{"compound": "CaZrSb", "space_group": "P4/nmm", "method": "PET-OMat-S (machine-learned potential)", "unit-cell volume (6 atoms) [Å³]": 161.7}
{"compound": "CaBaSbH", "space_group": "No. 187", "method": "r²SCAN", "unit cell volume [Å³]": 114.4, "number of atoms in the cell": 4}
{"compound": "Al3GaN4", "space_group": "No. 166", "method": "SCAN", "volume of the conventional unit cell (hexagonal axes) [Å³]": 203.5, "number of formula units Z": 3}
{"compound": "Zn2CaAs2", "space_group": "No. 164", "method": "PET-OMAD-S (machine-learned potential)", "unit cell volume [Å³]": 101.8, "number of atoms in the cell": 5}